{"formula": "MgAu3In2", "sg": "P-3m1", "xc": "r2SCAN meta-GGA", "volume of the conventional unit cell (6 atoms) [Å³]": 118.6}